At the r2SCAN+D3(BJ) level, an ultrathin sheet of VOCl (Pmmn, no. 59) (thickness 1 layer) shows a cleavage energy of 0.25 J/m².